Co3MnS6Se2 (space group #148) was studied in r²SCAN, where its cell volume V (hexagonal axes, 36 atoms) equals 574.2 Å³ and its volume per atom equals 15.95 Å³.
GaBNAs (space group Pmn21) was studied in r²SCAN, where its cell volume equals 101.3 Å³, its number of atoms in the cell equals 8 and its volume per atom equals 12.66 Å³.